Al3GaAu4La2 (P-4m2) by r²SCAN → E_above_hull 8 meV per atom, atomisation energy per atom 4.33 eV per atom, density of states at the Fermi level 0.52 per eV per atom, unrenormalised electronic heat capacity coefficient 12.4 mJ/(mol K²), density ρ 9.71 g/cm³, formation energy with SOC -0.842 eV per atom
Al8ScY3 (P3m1) by r²SCAN → E_above_hull 20 meV per atom, atomisation energy per atom 4.31 eV per atom, density of states at the Fermi level 0.57 per eV per atom, unrenormalised electronic heat capacity coefficient 16.1 mJ/(mol K²), density ρ 3.71 g/cm³
PtNa2Br5 (Cmcm) by r2SCAN+rVV10 → E_above_hull 68 meV per atom, atomisation energy per atom 2.98 eV per atom, density of states at the Fermi level 0.06 per eV per atom, unrenormalised electronic heat capacity coefficient 1.20 mJ/(mol K²), density ρ 4.56 g/cm³, formation energy with SOC -1.004 eV per atom
IrCo2Zr3 (Cmmm) by r²SCAN → E_above_hull 0.0 meV per atom, atomisation energy per atom 6.15 eV per atom, density of states at the Fermi level 0.60 per eV per atom, unrenormalised electronic heat capacity coefficient 8.52 mJ/(mol K²), density ρ 9.47 g/cm³, formation energy with SOC -0.545 eV per atom